First-principles data

## Lu5Ru2O12 (C2/m), (001) surface, ending in half a plane of Ru over 2 O
r²SCAN results
work function: 5.70 eV

## Y5Mg4Al (P4/mmm)
r²SCAN results
bulk modulus: 48 GPa

## CuBe2GaTe4 (I-42m), at 600 K
r2SCAN+rVV10 results
lattice thermal conductivity within one 100 nm grain (a): 5.5 W/(m K)
lattice thermal conductivity within one 100 nm grain (b): 5.5 W/(m K)
lattice thermal conductivity within one 100 nm grain (c): 4.0 W/(m K)

## Hf2Sn2S3Se5 (P3m1), Br dopant on a Se site (site 3 of 5), 1 in 15
r²SCAN results
remark: doubtful: the moment doesn't fit the electron count, so bands are partly filled on this k-mesh
net spin moment of the cell: 0.620 μB
largest spin moment on one atom: 0.100 μB

## Al2BiSb (R3m), temperature: 300
r2SCAN+rVV10 results
lattice thermal conductivity in its best direction at 300 K by the Boltzmann equation in r2SCAN: 26.88 W/(m K)
mean lattice thermal conductivity with one isotope of each element at 300 K by the Boltzmann equation in r2SCAN: 24.32 W/(m K)
share of the heat-carrying phonons' scattering that is by four-phonon collisions in r2SCAN with dispersion forces at 300 K: 18 %
free path beyond which half of the heat is carried at 300 K by the Boltzmann equation in r2SCAN: 147.4 nm
lattice thermal conductivity along a at 300 K by the Boltzmann equation in r2SCAN: 26.88 W/(m K)
lattice thermal conductivity along b at 300 K by the Boltzmann equation in r2SCAN: 26.88 W/(m K)

## orthorhombic CaZrO3 (Pnma), electrons
r2SCAN + SOC results
Seebeck coefficient at 600 K (doping 1e+18 per cm³): -651 μV/K
Seebeck coefficient at 600 K (doping 1e+19 per cm³): -455 μV/K
Seebeck coefficient at 600 K (doping 1e+20 per cm³): -274 μV/K
Seebeck coefficient at 600 K (doping 1e+21 per cm³): -143 μV/K

## K3CePm2Se6 (C2/m)
r2SCAN+rVV10 results
other spins edge below the valence band top: 1.43 eV
other spins edge above the conduction band bottom: 0.05 eV

## WRuIrCo (Pmmm)
SevenNet-0 (machine-learned potential) results
lowest optical phonon at the zone centre (negative if imaginary): 74.13 cm⁻¹